Calculated properties

AsSe<sub>2</sub> (C2) was studied in r2SCAN and r2SCAN+rVV10, where its electronic part of the relative permittivity (ε<sub>el</sub>) equals 10.1, its ionic part of the relative permittivity equals 3.78, its refractive index n equals 3.17, its n<sub>max</sub> − n<sub>min</sub> equals 0.911, its normal-incidence reflectivity from ε<sub>∞</sub> equals 0.271 and its electronic polarisability equals 14.2 Å³ per formula unit.

CrV<sub>3</sub>S<sub>6</sub> (P-1) was studied in r2SCAN, where its elastic constant C<sub>11</sub> equals 146 GPa, its elastic constant C<sub>12</sub> equals 33.8 GPa, its elastic constant C<sub>13</sub> equals 36.4 GPa, its elastic constant C<sub>22</sub> equals 137 GPa, its elastic constant C<sub>23</sub> equals 40.1 GPa and its elastic constant C<sub>33</sub> equals 121 GPa.

Within HSE06 + SOC, electrons in the conduction band of BaAgScF<sub>6</sub> (P-31c) is found to have a thermopower S with 1e+18 carriers/cm³ at 900 K of -576 μV K⁻¹, a thermopower S with 1e+19 carriers/cm³ at 900 K of -379 μV K⁻¹ and a thermopower S with 1e+20 carriers/cm³ at 900 K of -190 μV K⁻¹.

Within r2SCAN + SOC, BaPd<sub>2</sub>P<sub>2</sub> (P4/mmm) (remark: The undoped crystal's own electrons and holes change the coefficient by 10 μV/K or more up to 10²¹ per cm³ at 300 K, up to 10²¹ at 600 K and up to 10²¹ at 900 K, and the second set's often at heavier doping and lower temperature too. Those values, of which some even have their sign reversed, hang on the overlap, and on giving electrons and holes the same relaxation time. r2SCAN can close a real gap) is found to have a thermoelectric power of the undoped crystal at 300 K of -1 μV K⁻¹, a thermoelectric power of the undoped crystal at 600 K of -4 μV K⁻¹ and a thermoelectric power of the undoped crystal at 900 K of -7 μV K⁻¹.

Experimentally, Sm2SiO4Te (orthorhombic) has a density of 6.986 g/cm³ (single crystal, calculated from X-ray cell). Within r2SCAN, Sm<sub>2</sub>SiO<sub>4</sub>Te (Pbcm) (remark: 4f levels left out) is found to have an E above hull of 0.0 meV per atom, a density ρ of 6.98 g/cm^3 and a SOC-corrected formation energy of -3.168 eV per atom.

R-3m Y2C(0001) on F-43m ZnTe(110) was studied in r2SCAN+rVV10, where its smallest cross-interface atomic separation equals 2.90 Å and its interfacial dipole energy equals -0.27 eV.

Ag<sub>2</sub>CuSn (Pmmm) was studied in PET-OMat-S (machine-learned potential), where its shear modulus (VRH average) equals 17.80 GPa, its isotropic Young's modulus in the Voigt–Reuss–Hill (VRH) scheme equals 49.72 GPa, its ν<sub>VRH</sub> equals 0.397, its longitudinal wave speed c<sub>L</sub> in a polycrystal equals 3.357 km s⁻¹, its transverse wave speed c<sub>T</sub> in a polycrystalline solid equals 1.388 km s⁻¹ and its Debye temperature derived from elastic moduli equals 178.8 K.

Mg<sub>30</sub>NiCrO<sub>32</sub> (P4/mmm) was studied in r2SCAN+U, where its density ρ equals 3.76 g/cm^3 and its energy above the convex hull of competing phases equals 31 meV per atom.